| Formula | Symmetry | Theory | Bulk-to-shear modulus ratio | Longitudinal sound velocity [km s⁻¹] | Shear wave velocity [km s⁻¹] | Debye velocity [km s⁻¹] | Debye temperature (ΘD) [K] | Minimum lattice thermal conductivity [W/(m K)] |
|---|---|---|---|---|---|---|---|---|
| Y3Si6N11 | P4bm | DFT-r2SCAN | 1.50 | 8.38 | 4.98 | 5.52 | 720 | 2.0 |